Computed values

Task: estimate the GW (G₀W₀@r2SCAN) result for As1 Rh1 S1 (No. 29).
Answer: quasiparticle weight at the valence band maximum 0.78 and renormalisation factor Z at the conduction-band minimum 0.76

Task: estimate the GW (G₀W₀@r2SCAN) result for Ag1 Cu1 Ga2 Se4 (No. 82).
Answer: quasiparticle weight at the valence band maximum 0.71 and renormalisation factor Z at the conduction-band minimum 0.78